{"formula": "K3Bi3TiS8", "sg": "R-3m", "xc": "HSE06 hybrid DFT", "calculated band gap [eV]": 2.0}
{"formula": "SnSi2Te6", "sg": "C2/c, #15", "xc": "HSE06 hybrid DFT", "calculated band gap [eV]": 0.6}